First-principles data

1. orthorhombic VTa₃O₁₀ [No. 38]: r2SCAN volume of the unit cell 457.3 Å³, number of atoms in the cell 28, volume per atom 16.33 Å³